Calculated properties

## Cu2CoSiSe4 [I-42m]
HSE results
remark: not the ground state
net magnetic moment: 3.00 μB/formula unit

## Rb3Sr2RhO6 [C2/m]
r²SCAN results
net magnetic moment: 2.00 μB/formula unit

## PbO-type FeTe
rev-vdW-DF2 results
remark: other calculations of this phase find no net moment
net magnetic moment: 1.95 μB/formula unit

## GdNaRb2F6 [I4/m]
r2SCAN+rVV10 results
remark: the magnetic order is undecided
net magnetic moment: 7.0 μB/formula unit

## CuEr2Se [Cmcm]
r²SCAN results
remark: 4f moments left out
net magnetic moment: 0.00 μB/formula unit

## MgGdAsO [P4/nmm]
LC-ωPBE results
remark: another spin order may be lower
net magnetic moment: 7.0 μB/formula unit

## AlZn2Li [Fm-3m]
GGA-PBE results
net magnetic moment: 0.00 μB/formula unit

## 1T-VSe2 [P-3m1]
r2SCAN+D3(BJ) results
net magnetic moment: 1.06 μB/formula unit

## Ru3Tc [Pmm2]
r²SCAN results
net magnetic moment: 0.00 μB/formula unit

## Cu7Se4 [P-43m]
DFT-LDA results
net magnetic moment: 0.00 μB/formula unit

## Th7CeO16 [Fm-3m]
r²SCAN results
net magnetic moment: 0.00 μB/formula unit

## AlZr2C MAX phase
r²SCAN results
net magnetic moment: 0.00 μB/formula unit

## BiSnKCs [Pbcm]
r2SCAN+rVV10 results
net magnetic moment: 0.00 μB/formula unit

## CsSe4 [Pbcm]
r2SCAN+rVV10 results
net magnetic moment: 0.00 μB/formula unit

## monoclinic ZrO2 [P21/c]
r2SCAN+rVV10 results
net magnetic moment: 0.00 μB/formula unit

## RbNaCoMnSe3 [P212121]
HSE results
net magnetic moment: 0.00 μB/formula unit